Computed values

Crystal; Space group; System; experiment; Theory; Optical reflectivity at a wavelength of 589 nm [%]; Optical constant n at 589 nm; Im(ñ) at 589 nm; Optical constant n at 193 nm; Im(ñ) at 193 nm
high-pressure clinoenstatite (magnesium metasilicate); -; (100) in-plane biaxial strain of +2%; unstrained MgSiO3 (clinoenstatite, P21/c): refractive index 1.66 (at 589 nm); GGA-PBEsol; 7.394; 1.747; 0.000; 2.020; 0.169
europium(III) oxybromide; P4/nmm; -; -; GGA-PBEsol; 9.960; 1.883; 0.232; 2.670; 1.194